CuCd2GaSe4 (space group I-42m) by r²SCAN+rVV10 => cell volume V 396.6 Å³, number of atoms in the cell 16
ScHf2Zr5 (space group I4/mmm) by DFT (r2SCAN) => unit cell volume (16 atoms) 369.9 Å³
NbTiC2 (space group Pmmn) by DFT (PBEsol) => unit cell volume (8 atoms) 83.82 Å³, volume per atom 10.48 Å³
Nb2HfCN2 (space group I4/mmm) by DFT (PBE) => volume of the unit cell 135.7 Å³, number of atoms in the cell 12
BaMgS2 (space group Pmmn) by hybrid DFT (HSE06) => unit cell volume 202.4 Å³, number of formula units Z 2, volume per atom 25.31 Å³
ordered In0.2Ga0.8P0.4As0.6 (space group R3m) by PET-OMAD-S (machine-learned potential) => unit-cell volume (hexagonal axes) 681.4 Å³, number of atoms in the cell 30
GeTi3O8 (space group C2) by MACE-MPA-0 (machine-learned potential) => unit cell volume 510.5 Å³, number of formula units Z 2
LaNi2Si (space group R-3m) by PET-OMat-S (machine-learned potential) => volume of the unit cell (hexagonal axes) 210.0 Å³, number of atoms in the cell 12
MgBeO2 (space group Pna21) by DFT (r2SCAN) => cell volume 144.6 Å³, number of formula units Z 4
gallium phosphide (GaP) (space group P63/mmc) by DFT (PBEsol) => cell volume V 66.55 Å³, number of atoms in the cell 4
Pd2Cu (space group P63/mmc) by hybrid DFT (HSE06) => cell volume (6 atoms) 84.46 Å³, volume per atom 14.08 Å³
SrNbNO2 (space group Ima2) by vdW-DF3-opt2 => volume of the unit cell 267.6 Å³, number of formula units Z 4
Rb2GeF2Cl4 (space group I4/mmm) by SevenNet-l3i5 (machine-learned potential) => unit-cell volume (18 atoms) 480.6 Å³
Cs2PbW2MoO12 (space group C2) by DFT (r2SCAN) => unit cell volume 581.0 Å³, number of formula units Z 2
Mo2Tc2O13 (space group Cmc21) by r²SCAN+U+rVV10 => unit-cell volume 901.0 Å³, number of formula units Z 4, volume per atom 13.25 Å³
Lu2Tl2SSe3 (space group P3m1) by PET-OMAD-S (machine-learned potential) => conventional cell volume 207.3 Å³, number of formula units Z 1